Simulation summary

At the r2SCAN+SOC level, MgIn8 [I4/mmm] shows a unit cell volume (18 atoms) of 458.4 Å³.